compound & symmetry & method & result \\
\hline
Ta4Ga2N & Pbam & DFT (r2SCAN) & cell volume 216.0 Å³; number of formula units Z 2 \\
ScFe10Si2 & C2/m & DFT (r2SCAN) & unit cell volume (26 atoms) 324.2 Å³ \\
TiN & P63/mmc & DFT (r2SCAN) & unit-cell volume 152.8 Å³; number of formula units Z 8 \\
HfNi$_2$Zn & P4/mmm & DFT (r2SCAN) & unit cell volume (Z = 1) 55.23 Å³ \\
fcc calcium & - & PBE+D4 & unit-cell volume (4 atoms) 166.2 Å³; volume per atom 41.56 Å³ \\
Li$_3$CuAl$_2$O$_6$ & C2/m & DFT (r2SCAN) & unit-cell volume 196.6 Å³; number of formula units Z 2 \\
LuCo$_3$B$_2$ & P6/mmm & DFT (PBEsol) & unit cell volume 61.69 Å³; number of formula units Z 1; volume per atom 10.28 Å³ \\
CaSn$_2$Ge & P4/mmm & DFT (r2SCAN) & unit cell volume (4 atoms) 97.72 Å³; volume per atom 24.43 Å³ \\
Au$_3$Cu$_5$In$_8$ & P$\bar{3}$m1 & DFT (PBEsol) & cell volume V 313.3 Å³; number of formula units Z 1; volume per atom 19.58 Å³ \\
Sn$_2$Ge$_5$Si$_5$ & Pm & DFT (PBE) & cell volume V (12 atoms) 293.4 Å³ \\
Ru$_2$O$_5$ & C2/c & r2SCAN+rVV10 & cell volume V 292.6 Å³; number of formula units Z 4 \\
Li2Si6O13 & C2 & r2SCAN+rVV10 & volume of the conventional unit cell 1127 Å³; number of atoms in the cell 84; volume per atom 13.42 Å³ \\
AgSn$_2$Se$_4$ & I$\bar{4}$ & r2SCAN+rVV10 & unit cell volume (14 atoms) 391.7 Å³ \\
gallium orthoarsenate & I$\bar{4}$ & DFT (LDA) & cell volume (12 atoms) 186.7 Å³ \\
Ba2SnTiO6 & Amm2 & PET-OMat-S (machine-learned potential) & volume of the conventional unit cell 283.9 Å³; number of formula units Z 2 \\
Cs$_2$Co$_2$O$_5$ & Pmma & r2SCAN+U & volume of the unit cell (18 atoms) 346.0 Å³ \\
Ca2La4Sn2PN & I4/mmm & MS0 & unit cell volume 582.3 Å³; number of atoms in the cell 20; volume per atom 29.12 Å³ \\
CrWN2 & Cm & CHGNet 0.3.0 (machine-learned potential) & volume of the unit cell 75.02 Å³; number of formula units Z 2 \\
Fe$_2$Pt$_2$PdNi & P4mm & DFT (LDA) & conventional cell volume (6 atoms) 76.28 Å³ \\
MnFe$_8$ & Fmmm & DFT (r2SCAN) & volume of the unit cell (Z = 4) 428.8 Å³; volume per atom 11.91 Å³ \\
Fe3PtCo4 & P4/mmm & PET-OMat-S (machine-learned potential) & conventional cell volume 95.85 Å³; number of formula units Z 1 \\
Bi$_2$Te$_2$Se & R$\bar{3}$m & HSE06+D3 & unit cell volume (hexagonal axes) 458.1 Å³; number of atoms in the cell 15 \\
HoInH & P4/mmm & DFT (r2SCAN) & unit cell volume (3 atoms) 53.01 Å³ \\
CaSnTeSe & P4/mmm & r2SCAN+rVV10 & conventional cell volume (Z = 1) 117.6 Å³ \\